{"formula": "Pt₆InGa", "sg": "P4/mmm", "xc": "r²SCAN", "calculated band gap with spin-orbit coupling [eV]": 0.00}
{"formula": "K₂ZnCoF₆", "sg": "Fm3̄m", "xc": "r2SCAN+U", "energy of formation [eV/atom]": -2.77}
{"formula": "La2Mg12In7", "sg": "P-3", "xc": "r²SCAN", "nearest neighbours (Mg–In) [Å]": 2.89, "nearest neighbours (La–In) [Å]": 3.43}
{"formula": "AgCoIrF₆", "sg": "P3̄1c", "xc": "r2SCAN+U", "electrons per atom (filled shells, F 2p)": 5.6, "band centre from the valence band top (filled shells, F 2p) [eV]": -5.44}
{"formula": "CuBO₂", "sg": "I4̄2d", "case": "interstitial H", "xc": "DD-RSH-CAM", "transition level above valence band (+1/0) [eV]": 3.24, "transition level below conduction band (+1/0) [eV]": 1.52, "transition level above valence band (0/-1) [eV]": 3.29, "transition level below conduction band (0/-1) [eV]": 1.48}
{"formula": "Ca₃In", "sg": "P6₃/mmc", "xc": "r²SCAN", "width of hyperbolic range [eV]": 0.00, "mean interband ε2 from 800 to 2500 nm": 30}
{"formula": "Pd₃ZnB", "sg": "Cmmm", "xc": "r²SCAN", "unscreened plasma energy of free electrons [eV]": 4.64, "least unscreened plasma energy over polarisations [eV]": 4.26, "plasmonic quality −ε1/ε2 at 633 nm": 0.00, "sunlight absorbed by an opaque piece [%]": 43, "daylight through a 10 nm film [%]": 25, "width of hyperbolic range [eV]": 0.00}
{"formula": "LiAlSnSe₄", "sg": "I4̄", "xc": "r2SCAN+rVV10", "bulk modulus [GPa]": 29}
{"formula": "amorphous Co76P16Y8", "xc": "r²SCAN", "remark": "a learned potential made the glass", "density [g/cm³]": 7.637, "formation energy [eV/atom]": -0.180}
{"formula": "cubic diamond (C)", "case": "defect pair of substitutional Sn and substitutional As", "xc": "HSE06", "remark": "As_C–Sn_C(+1) may not be converged", "net spin moment (charge +1) [μB]": 0}
{"formula": "Y₅Ir₃", "sg": "P6₃/mcm", "xc": "the RPA on formation and cohesion (on r2SCAN's orbitals)", "cohesive energy by the RPA [eV per atom]": 6.14, "formation energy by the RPA [eV per atom]": -0.753}
{"formula": "Er₅Pt₂Bi", "sg": "I4/mcm", "xc": "r²SCAN", "plasma frequency [eV]": 1.89, "rms Fermi velocity [×10⁵ m/s]": 2.22, "resistivity times mean free path [×10⁻¹⁶ Ω m²]": 33.2, "lowest plasma frequency [eV]": 1.81, "highest plasma frequency [eV]": 2.04, "resistivity times mean free path along best axis [×10⁻¹⁶ Ω m²]": 30.4}
{"formula": "KIr(HF₂)F₄", "sg": "P1", "xc": "r²SCAN", "energy of formation [eV/atom]": -2.02}
{"formula": "SrAl₂TeO₆", "sg": "C2/c", "xc": "r²SCAN", "remark": "without LO-TO splitting", "top optical phonon [cm-1]": 860}
{"formula": "Mg₂SeTe", "sg": "R3̄m", "xc": "LDA", "lowest optical phonon at the zone centre (negative if imaginary) [cm⁻¹]": 80.31}
{"formula": "Zn₄BeS₅", "sg": "I4̄m2", "case": "F at the S position, site 2c at 0 0.5 0.25, in the growth that favours it most", "xc": "r2SCAN with HSE06 band edges", "formation energy with Fermi level at valence band top (charge +1) [eV]": 0.40, "formation energy with Fermi level at valence band top (charge 0) [eV]": 3.17, "formation energy with Fermi level at valence band top (charge -1) [eV]": 5.38}